[r2SCAN + spin-orbit coupling] monoclinic Na3TlY2O6 (C2/m): valence-band spin splitting = 0.00 meV, k-linear spin-splitting coefficient of the valence band = 0.00 eV Å, magnitude of the conduction-band spin splitting = 0.00 meV, spin-splitting parameter α of the conduction band = 0.00 eV Å
[r2SCAN + spin-orbit coupling] rhombohedral CdGaSbS (R3m): valence-band spin splitting = 0.00 meV, magnitude of the conduction-band spin splitting = 1 meV, spin-splitting parameter α of the conduction band = 0.21 eV Å
[r2SCAN + spin-orbit coupling] monoclinic LiBiBr4 (C2/m): valence-band spin splitting = 0.00 meV, k-linear spin-splitting coefficient of the valence band = 0.00 eV Å, magnitude of the conduction-band spin splitting = 0.00 meV, spin-splitting parameter α of the conduction band = 0.00 eV Å
[r2SCAN + spin-orbit coupling] Na3Li(CO3)2 (C2/m): valence-band spin splitting = 0.00 meV, k-linear spin-splitting coefficient of the valence band = 0.00 eV Å, magnitude of the conduction-band spin splitting = 0.00 meV, spin-splitting parameter α of the conduction band = 0.00 eV Å
[r2SCAN + spin-orbit coupling] monoclinic GeO2N (Pm): valence-band spin splitting = 0.00 meV, magnitude of the conduction-band spin splitting = 0.00 meV
[r2SCAN + spin-orbit coupling] tetragonal Cs2CaMgBi2 (P-4m2): valence-band spin splitting = 0.00 meV, k-linear spin-splitting coefficient of the valence band = 0.07 eV Å, magnitude of the conduction-band spin splitting = 0.00 meV, spin-splitting parameter α of the conduction band = 0.27 eV Å
[r2SCAN + spin-orbit coupling] monoclinic SrLaBi2S6 (P21/c): valence-band spin splitting = 0.00 meV, k-linear spin-splitting coefficient of the valence band = 0.00 eV Å, magnitude of the conduction-band spin splitting = 0.00 meV, spin-splitting parameter α of the conduction band = 0.00 eV Å
[r2SCAN + spin-orbit coupling] triclinic MgSe2O7 (P-1): valence-band spin splitting = 0.00 meV, k-linear spin-splitting coefficient of the valence band = 0.00 eV Å, magnitude of the conduction-band spin splitting = 0.00 meV, spin-splitting parameter α of the conduction band = 0.00 eV Å
[r2SCAN + spin-orbit coupling] triclinic C8H13CdCl2N5O4 (P-1): valence-band spin splitting = 0.00 meV, k-linear spin-splitting coefficient of the valence band = 0.00 eV Å, magnitude of the conduction-band spin splitting = 0.00 meV, spin-splitting parameter α of the conduction band = 0.00 eV Å
[r2SCAN + spin-orbit coupling] rhombohedral PbGeF6 (R-3): valence-band spin splitting = 0.00 meV, k-linear spin-splitting coefficient of the valence band = 0.00 eV Å, magnitude of the conduction-band spin splitting = 0.00 meV, spin-splitting parameter α of the conduction band = 0.00 eV Å
[r2SCAN + spin-orbit coupling] tetragonal Li2AcInO4 (I-42m): valence-band spin splitting = 0.00 meV, magnitude of the conduction-band spin splitting = 0.00 meV
[r2SCAN + spin-orbit coupling] rhombohedral AgAsO3 (R-3): valence-band spin splitting = 0.00 meV, k-linear spin-splitting coefficient of the valence band = 0.00 eV Å, magnitude of the conduction-band spin splitting = 0.00 meV, spin-splitting parameter α of the conduction band = 0.00 eV Å
[r2SCAN + spin-orbit coupling] triclinic C4H8AsOPS2 (P-1): valence-band spin splitting = 0.00 meV, k-linear spin-splitting coefficient of the valence band = 0.00 eV Å, magnitude of the conduction-band spin splitting = 0.00 meV, spin-splitting parameter α of the conduction band = 0.00 eV Å
[r2SCAN + spin-orbit coupling] trigonal AcCuAsH (P3m1): valence-band spin splitting = 0.00 meV, magnitude of the conduction-band spin splitting = 2 meV, spin-splitting parameter α of the conduction band = 0.23 eV Å
[r2SCAN + spin-orbit coupling] tetragonal AgGa3As2Se2 (P-4m2): valence-band spin splitting = 0.00 meV, k-linear spin-splitting coefficient of the valence band = 0.07 eV Å, magnitude of the conduction-band spin splitting = 1 meV, spin-splitting parameter α of the conduction band = 0.17 eV Å
[r2SCAN + spin-orbit coupling] orthorhombic FrPH2 (Pmmn): valence-band spin splitting = 0.00 meV, k-linear spin-splitting coefficient of the valence band = 0.00 eV Å, magnitude of the conduction-band spin splitting = 0.00 meV, spin-splitting parameter α of the conduction band = 0.00 eV Å
[r2SCAN + spin-orbit coupling] Hf3N4 (R-3m): valence-band spin splitting = 0.00 meV, k-linear spin-splitting coefficient of the valence band = 0.00 eV Å, magnitude of the conduction-band spin splitting = 0.00 meV, spin-splitting parameter α of the conduction band = 0.00 eV Å
[r2SCAN + spin-orbit coupling] rhombohedral Li2TlBiBr6 (R-3): valence-band spin splitting = 0.00 meV, k-linear spin-splitting coefficient of the valence band = 0.00 eV Å, magnitude of the conduction-band spin splitting = 0.00 meV, spin-splitting parameter α of the conduction band = 0.00 eV Å
[r2SCAN + spin-orbit coupling] orthorhombic K2BrClF8 (Immm): valence-band spin splitting = 0.00 meV, k-linear spin-splitting coefficient of the valence band = 0.00 eV Å, magnitude of the conduction-band spin splitting = 0.00 meV, spin-splitting parameter α of the conduction band = 0.00 eV Å
[r2SCAN + spin-orbit coupling] rhombohedral SrSnF6 (R-3): valence-band spin splitting = 0.00 meV, k-linear spin-splitting coefficient of the valence band = 0.00 eV Å, magnitude of the conduction-band spin splitting = 0.00 meV, spin-splitting parameter α of the conduction band = 0.00 eV Å
[r2SCAN + spin-orbit coupling] tetragonal SrCaSi (P4/nmm): valence-band spin splitting = 0.00 meV, k-linear spin-splitting coefficient of the valence band = 0.00 eV Å, magnitude of the conduction-band spin splitting = 0.00 meV, spin-splitting parameter α of the conduction band = 0.00 eV Å
[r2SCAN + spin-orbit coupling] cubic BaZrS3 (Pm-3m): valence-band spin splitting = 0.00 meV, k-linear spin-splitting coefficient of the valence band = 0.00 eV Å, split-off gap in the conduction band = 0.062 eV, magnitude of the conduction-band spin splitting = 0.00 meV, spin-splitting parameter α of the conduction band = 0.00 eV Å
[r2SCAN + spin-orbit coupling] BaAu2GeS4 (I222): valence-band spin splitting = 21 meV, k-linear spin-splitting coefficient of the valence band = 0.26 eV Å, magnitude of the conduction-band spin splitting = 9 meV, spin-splitting parameter α of the conduction band = 0.26 eV Å
[r2SCAN + spin-orbit coupling] Na5ICl4 (I4/m): valence-band spin splitting = 0.00 meV, k-linear spin-splitting coefficient of the valence band = 0.00 eV Å, magnitude of the conduction-band spin splitting = 0.00 meV, spin-splitting parameter α of the conduction band = 0.00 eV Å